Computed values

Task: estimate the PET-OMAD-S (machine-learned potential) result for NbTaMo2 in Cmmm, No. 65 (remark: without LO-TO splitting).
Answer: highest optical phonon frequency at Γ 230 cm⁻¹

Q: What does DFT-HSE06 give for LuWN3 in Pna21, No. 33?
A: The calculated min. direct gap is 2.22 eV.